Q: What does DFT-PBE give for Al3 B5 C1 (Amm2)?
A: The conventional cell volume (Z = 2) is 156.3 Å³.